DFT results

Ba$_{5}$Sb$_{4}$ (Cmce), O atom occupying a Sb lattice site, on the 8d position, fractional coordinates 0.2, 0, 0 by r2SCAN+rVV10 with HSE06 band edges → charge-state transition level (1+/0) referenced to the VBM 0.34 eV, charge-state transition level (1+/0) under the CBM 0.39 eV, charge-state transition level (0/1-) referenced to the VBM 0.44 eV, charge-state transition level (0/1-) under the CBM 0.28 eV
CdGaPS (R3m), S-on-P antisite by r2SCAN with HSE06 band edges → charge-state transition level (1+/0) referenced to the VBM 2.11 eV, charge-state transition level (1+/0) under the CBM 0.02 eV
Ba$_{5}$Si$_{2}$N$_{6}$ (P2$_{1}$2$_{1}$2$_{1}$), Co atom occupying a Si lattice site, 4a site at (0.19, 0.63, 0.81) by DFT-HSE06 → charge-state transition level (2+/1+) referenced to the VBM 0.10 eV, charge-state transition level (2+/1+) under the CBM 2.37 eV, charge-state transition level (1+/0) referenced to the VBM 0.88 eV, charge-state transition level (1+/0) under the CBM 1.59 eV, charge-state transition level (0/1-) referenced to the VBM 0.97 eV, charge-state transition level (0/1-) under the CBM 1.50 eV
Ag$_{5}$(PO$_{4}$)Se (P4/nmm), O-on-Se antisite by DFT-HSE06 → charge-state transition level (0/1-) referenced to the VBM 1.27 eV, charge-state transition level (0/1-) under the CBM 0.08 eV
alpha-quartz SiO$_{2}$ (P3$_{2}$21), defect pair of an As atom occupying a Si lattice site and a C atom occupying an O lattice site by PBE0 (remark: As_Si–C_O(+4) may not be converged; As_Si–C_O can rearrange into a lower defect; the host may rearrange around As_Si–C_O(+2); the host may rearrange around As_Si–C_O(+4)) → charge-state transition level (4+/2+) referenced to the VBM 0.94 eV
cubic antiperovskite Na$_{3}$OCl, O-on-Cl antisite by r2SCAN with HSE06 band edges → charge-state transition level (0/1-) referenced to the VBM 1.40 eV, charge-state transition level (0/1-) under the CBM 2.18 eV
tetragonal Sr$_{2}$CaWO$_{6}$, Sr-on-Ca antisite by DD-RSH-CAM (remark: The perfect crystal gains by a distortion that a defect or a carrier set off in another calculation, so it is probably unstable at 0 K, and these numbers are for the undistorted form) → charge-state transition level (2+/1+) referenced to the VBM 1.72 eV, charge-state transition level (2+/1+) under the CBM 4.17 eV, charge-state transition level (1+/0) referenced to the VBM 2.21 eV, charge-state transition level (1+/0) under the CBM 3.68 eV
Ba$_{6}$SrZr(BO$_{3}$)$_{6}$ (R$\bar{3}$), La atom occupying a Sr lattice site by DFT-HSE06 (remark: further charges may be stable) → charge-state transition level (1+/0) referenced to the VBM 5.09 eV, charge-state transition level (1+/0) under the CBM 0.79 eV
Mg3(BO3)2 (Pnnm), B vacancy by DFT-HSE06 → charge-state transition level (2-/3-) referenced to the VBM 4.54 eV, charge-state transition level (2-/3-) under the CBM 2.73 eV
a-Nb$_{2}$O$_{5}$, Pb atom occupying a Nb site, average over sites by DFT-r2SCAN (remark: the same calculation in HSE06 failed its lab check; a learned potential made the glass) → charge-state transition level (0/1-) referenced to the VBM 0.48 eV, charge-state transition level (1-/2-) referenced to the VBM 1.93 eV, charge-state transition level (2-/3-) referenced to the VBM 1.28 eV, charge-state transition level (1-/3-) referenced to the VBM 1.61 eV, charge-state transition level (0/3-) referenced to the VBM 1.23 eV
InSiP$_{3}$ (Pnma), S atom occupying a P lattice site, Wyck. 4c, x/a = 0.13, y/b = 0.25, z/c = 0.1 by DFT-HSE06 → charge-state transition level (1+/0) referenced to the VBM 0.49 eV, charge-state transition level (1+/0) under the CBM 0.01 eV
YAlTeO$_{6}$ (P$\bar{3}$1c), Al-on-Y antisite by r2SCAN with HSE06 band edges (remark: further charges may be stable) → charge-state transition level (1+/0) referenced to the VBM 1.23 eV, charge-state transition level (1+/0) under the CBM 4.41 eV
Th$_{2}$Se$_{5}$ (Pbcn), P atom occupying a Se lattice site, on the 8d position, fractional coordinates 0.13, 0.39, 0.12 by DD-RSH-CAM → charge-state transition level (0/1-) referenced to the VBM 0.00 eV, charge-state transition level (0/1-) under the CBM 1.27 eV
c-In$_{2}$O$_{3}$, defect pair of a Mo atom occupying an In lattice site and a Sn atom occupying an In lattice site by DFT-r2SCAN → charge-state transition level (4+/3+) referenced to the VBM 0.74 eV, charge-state transition level (3+/2+) referenced to the VBM 1.39 eV
Ca6HfO8 (Fm-3m), N on O's site, site 24e at 0.22 0 0 by r2SCAN with HSE06 band edges → charge-state transition level (3+/2+) referenced to the VBM 0.73 eV, charge-state transition level (3+/2+) under the CBM 5.11 eV, charge-state transition level (2+/1+) referenced to the VBM 0.74 eV, charge-state transition level (2+/1+) under the CBM 5.11 eV, charge-state transition level (1+/0) referenced to the VBM 1.42 eV, charge-state transition level (1+/0) under the CBM 4.43 eV
Zn$_{2}$TeSe (Cm), vacant Te site, 2a site at (0.68, 0, 0.54) by r2SCAN+rVV10 with HSE06 band edges (remark: further charges may be stable) → charge-state transition level (2+/0) referenced to the VBM 0.90 eV, charge-state transition level (2+/0) under the CBM 1.21 eV, charge-state transition level (0/2-) referenced to the VBM 1.62 eV, charge-state transition level (0/2-) under the CBM 0.48 eV
Mg2CdZnO4 (I-42m), F on O's site by DFT-HSE06 → charge-state transition level (1+/0) referenced to the VBM 2.92 eV, charge-state transition level (1+/0) under the CBM 0.07 eV
Sr$_{3}$Al$_{2}$P$_{4}$ (C2/c), vacant P site, 8f lattice site located at 0.16, 0.08, 0.58 by DD-RSH-CAM → charge-state transition level (0/1-) referenced to the VBM 1.79 eV, charge-state transition level (0/1-) under the CBM 0.38 eV
tetragonal HfO$_{2}$, Nb atom occupying a Hf lattice site by r2SCAN with HSE06 band edges → charge-state transition level (0/1-) referenced to the VBM 4.37 eV, charge-state transition level (0/1-) under the CBM 2.00 eV
BaMg2Bi2 (P-3m1), Al on Mg's site by r2SCAN+rVV10 with HSE06 band edges → charge-state transition level (1+/0) referenced to the VBM 1.12 eV, charge-state transition level (1+/0) under the CBM 0.00 eV
AlN, defect pair of a Hf atom occupying an Al lattice site and a Sc atom occupying an Al lattice site by PBE0 → charge-state transition level (1+/0) referenced to the VBM 4.81 eV, charge-state transition level (0/1-) referenced to the VBM 5.58 eV
Ga$_{7}$AlAs$_{8}$ (F$\bar{4}$3m), As-on-Ga antisite, 4a site at (0, 0, 0) by DFT-HSE06 (remark: further charges may be stable) → charge-state transition level (2+/1+) referenced to the VBM 0.52 eV, charge-state transition level (2+/1+) under the CBM 0.94 eV, charge-state transition level (1+/0) referenced to the VBM 0.92 eV, charge-state transition level (1+/0) under the CBM 0.54 eV
Rh2O3(II)-type Ga$_{2}$O$_{3}$, Li at an interstitial site by DFT-HSE06 → charge-state transition level (1+/0) referenced to the VBM 4.28 eV, charge-state transition level (1+/0) under the CBM 0.01 eV
γ-Si3N4 (Fd-3m), N on Si's site, site 8a at 0.12 0.12 0.12 by r2SCAN with HSE06 band edges (remark: further charges may be stable) → charge-state transition level (1+/0) referenced to the VBM 2.01 eV, charge-state transition level (1+/0) under the CBM 2.74 eV, charge-state transition level (0/1-) referenced to the VBM 2.45 eV, charge-state transition level (0/1-) under the CBM 2.30 eV, charge-state transition level (1-/2-) referenced to the VBM 3.51 eV, charge-state transition level (1-/2-) under the CBM 1.24 eV